Calculated properties

- MgInBr3 [Pnma]: r2SCAN+rVV10 electrons per atom (filled shells, In 5s) 1.9, band centre from the valence band top (filled shells, In 5s) -2.52 eV, electrons per atom (filled shells, In 5p) 0.9, electrons per atom (filled shells, Br 4p) 5.6, band centre from the valence band top (filled shells, Br 4p) -2.85 eV
- AlSc2N3 [P-3m1]: GW (G₀W₀@HSE06) computed band gap 1.68 eV
- o-zirconium(IV) nitride, S_{N}, equilibrated with the material's decomposition phases, lattice site 4c (0.36, 0.25, 0.48): r2SCAN with HSE06 band edges (remark: further charges may be stable) formation energy with Fermi level at valence band top (charge +1) 0.44 eV, formation energy with Fermi level at valence band top (charge 0) 2.41 eV
- UPd2Sn [Pnma]: DFT-r2SCAN computed band gap with spin-orbit coupling 0.00 eV [measured: band gap = 0 eV (YPd2Si type, a metal, no gap)]
- TbFeGe2 [P21/m]: DFT-r2SCAN bulk modulus 95 GPa
- ordered Sc2PSe0.5S0.5 [C2/c]: PET-OMAD-S (machine-learned potential) energy of formation -1.78 eV per atom
- Ni2RuFeY4 [I4/mmm]: DFT-HSE06 density of states within about 0.2 eV of the Fermi level 0.285 states/eV per atom
- Sc3In3UTe8 [R-3m]: r2SCAN+rVV10 quadrupole coupling size (In) 17.8 MHz, highest NQR line (In) 2.82 MHz
- Au3La2Ge5 [Ibam]: DFT-r2SCAN volume 21.3 Å³ per atom
- LiSr2Fe2N3 [C2/c]: r2SCAN + spin-orbit coupling magnetic anisotropy constant 0.063 MJ/m³, magnetic anisotropy energy 0.024 meV per magnetic atom
- Ir3Ag2O8 [C2/m]: DFT-HSE06 computed least direct gap 0.75 eV
- GdCa3Sb3 [Cc]: DFT-HSE06 computed band gap 0.88 eV
- Na3Tl3OsO8 [C2/m]: DFT-r2SCAN mean electron mass 0.84 electron masses
- BeMn7Zr4 [P-3m1]: DFT-r2SCAN shear modulus 73 GPa, Young's modulus 167 GPa
- ThGaKBr6 [P-31c]: r2SCAN + spin-orbit coupling valence spin splitting 0.00 meV, valence spin splitting coefficient α 0.00 eV Å, conduction spin splitting 0.00 meV, conduction spin splitting coefficient α 0.00 eV Å
- NaSbSe2 [R-3m]: DFT-HSE06 computed band gap 1.15 eV [measured: NaSbSe2 (Fm-3m): band gap = 1.3 eV (298 K, approximate)]